Computed values

Crystal; Space group; System; Theory; Remark; Result
MgCd2O3; P-3m1; -; r²SCAN with spin–orbit coupling; The undoped crystal's own electrons and holes change the coefficient by 10 μV/K or more up to 10¹⁸ per cm³ at 900 K, and the second set's often at heavier doping and lower temperature too. Those values hang on the gap, and on giving electrons and holes the same relaxation time. r2SCAN usually makes a gap too narrow. HSE06 gives these bands a gap of 2.08 eV; intrinsic thermopower at 900 K with a scattering rate proportional to the density of states -609 μV/K
Li2SbAsS4; Imma; -; r²SCAN; -; "E_above_hull 93 meV/atom; cohesive energy of the solid 3.20 eV per atom; ρ_calc 3.67 g/cm³; ΔH_f (incl. SOC) -0.648 eV per atom"
ZrMo3; P4/mmm; -; r²SCAN; -; ΔE_f 0.01 eV per atom
Ge2H12B2N2; P21/c; -; r²SCAN; -; computed bandgap 4.36 eV
Cs3Au2I7; I4/mmm; -; r²SCAN+rVV10; -; "Drude plasma frequency 2.65 eV; rms band velocity at the Fermi level 8.91 ×10⁵ m/s; electrical resistivity times electron MFP 62.9 ×10⁻¹⁶ Ω m²; ω_p,min 0.25 eV; maximum Drude plasma frequency 3.24 eV; product of bulk resistivity and mean free path (ρ_0λ) along the optimal axis 42.1 ×10⁻¹⁶ Ω m²"
Sc2BiS; R3m; -; r²SCAN; -; "V_zz(Bi) -28.3 ×10²¹ V/m²; asymmetry parameter η of the Bi EFG tensor 0.00; modulus of the bismuth nuclear quadrupole coupling e²Qq/h 288 MHz; highest zero-field quadrupole resonance frequency of the Bi nuclei 48.1 MHz; V_zz(S) -1.56 ×10²¹ V/m²; asymmetry parameter η of the S EFG tensor 0.00"
LaSn3(110) (Pm-3m) on top of ZnSe(110) (F-43m); -; -; r²SCAN+rVV10; this method failed a lab check: work of separation; work of separation 0.738 J m-2
BiCoSe; P213; S on Se's site, in the growth that favours it most; r²SCAN with HSE06 band edges; -; formation energy for E_F in the middle of the band gap 0.20 eV